BaSr3Si2 (Pmc21) / r2SCAN / dE_g/dP: -43.9 meV/GPa / theoretical volume deformation potential of the band gap a_V: 1.30 eV / theoretical slope of the minimum direct gap vs. ln(V/V_0): 1.30 eV / bulk modulus of elasticity: 29.6 GPa